Simulation summary

When Sr2SnBiP [P21/m] is calculated with r2SCAN+rVV10, the volume of the unit cell is 338.9 Å³ and the number of atoms in the cell is 10.
We ran PBEsol on Zn5SrSe6 [C2/m] and found that its volume of the unit cell (24 atoms) is 495.3 Å³ and its volume per atom is 20.64 Å³.
We ran r²SCAN on Ca2PtN2 [I4/mmm] and found that its volume of the unit cell (Z = 2) is 159.6 Å³.
When RhLaSr [Cmcm] is calculated with r²SCAN, the volume of the unit cell (Z = 4) is 395.4 Å³.
We ran PET-MAD-S 1.6 (machine-learned potential) on KFrF2 [R-3m] and found that its volume of the unit cell (hexagonal axes) is 294.0 Å³ and its number of atoms in the cell is 12.
We ran HSE06 on TaMoRuCo4Rh [Amm2] and found that its volume of the unit cell (16 atoms) is 195.3 Å³.
When Th4As3P [Im-3m] is calculated with r²SCAN, the volume of the unit cell is 382.4 Å³ and the number of atoms in the cell is 16.
We ran HISS on GaPd2Mg6 [P-3m1] and found that its volume of the unit cell is 164.3 Å³ and its number of formula units Z is 1.
When Cs2SnHgBr6 [R-3] is calculated with PET-OMAD-S (machine-learned potential), the volume of the unit cell (hexagonal axes) is 1066 Å³ and the number of atoms in the cell is 30.
We ran PBEsol on GaAl3O6 [Cm] and found that its volume of the unit cell is 195.3 Å³, its number of formula units Z is 2 and its volume per atom is 9.764 Å³.
When Sn2Cu2Gd [P4/nmm] is calculated with r²SCAN, the volume of the unit cell (Z = 2) is 204.2 Å³.
We ran HSE06 on Cu2AgAsTe4 [I-42m] and found that its volume of the unit cell (Z = 2) is 451.2 Å³ and its volume per atom is 28.20 Å³.
We ran GFN1-xTB (tight binding) on ordered In0.75Al0.25P [P-4m2] and found that its volume of the unit cell (8 atoms) is 200.6 Å³.
When Nb2S [C2/m] is calculated with r2SCAN+D4, the volume of the unit cell (Z = 8) is 420.7 Å³.
We ran LAK on B2 IrSc and found that its volume of the unit cell (2 atoms) is 34.10 Å³.
When SnZrSSe3 [P3m1] is calculated with r2SCAN+rVV10, the volume of the unit cell is 152.0 Å³, the number of atoms in the cell is 6 and the volume per atom is 25.33 Å³.
When Ag4Sr2Ba2Sb3As [Cm] is calculated with r²SCAN, the volume of the unit cell is 700.8 Å³, the number of formula units Z is 2 and the volume per atom is 29.20 Å³.
We ran HSE06 on PdMn2Ba6Te3O18 [P-3m1] and found that its volume of the unit cell (30 atoms) is 418.5 Å³.
We ran PBEsol on Hg2CdZnO4 [I-42m] and found that its volume of the unit cell is 248.0 Å³ and its number of formula units Z is 2.
When Ba2MnPuO6 [Fm-3m] is calculated with r2SCAN+U, the volume of the unit cell is 586.8 Å³, the number of atoms in the cell is 40 and the volume per atom is 14.67 Å³.
We ran PBE+D3(BJ) on AsNbO4 [Pmn2_1] and found that its volume of the unit cell is 178.1 Å³, its number of formula units Z is 2 and its volume per atom is 14.85 Å³.
When GaBiAg2Te4 [I-4] is calculated with LDA, the volume of the unit cell (Z = 2) is 517.2 Å³ and the volume per atom is 32.33 Å³.
When BaLaNi2O6 [P4/mmm] is calculated with r²SCAN, the volume of the unit cell is 114.0 Å³ and the number of atoms in the cell is 10.
When Ga2Ti4CN [P-3m1] is calculated with PBEsol, the volume of the unit cell (Z = 1) is 104.0 Å³ and the volume per atom is 13.01 Å³.
When PbCl4 [I-42m] is calculated with r2SCAN+D3(BJ), the volume of the unit cell (Z = 2) is 307.7 Å³.
We ran LDA on YCN2F [Cmcm] and found that its volume of the unit cell is 219.5 Å³, its number of formula units Z is 4 and its volume per atom is 10.97 Å³.
When Pt2ZrMg [Cmcm] is calculated with BEEF-vdW, the volume of the unit cell is 294.6 Å³, the number of atoms in the cell is 16 and the volume per atom is 18.41 Å³.
We ran r2SCAN+D3(BJ)-ATM on TiHf3N3 [R3m] and found that its volume of the unit cell (hexagonal axes, Z = 3) is 262.9 Å³.
When Ga2Y [I4_1/amd] is calculated with r²SCAN, the volume of the unit cell is 250.3 Å³ and the number of formula units Z is 4.
We ran r2SCAN+rVV10 on TcCs5O4Cl2 [Amm2] and found that its volume of the unit cell (Z = 2) is 691.4 Å³.
When AlMnSbO5 [Pbam] is calculated with r2SCAN+U, the volume of the unit cell is 348.5 Å³ and the number of atoms in the cell is 32.
When half-Heusler CuCdSb is calculated with PBEsol, the volume of the unit cell is 245.1 Å³ and the number of formula units Z is 4.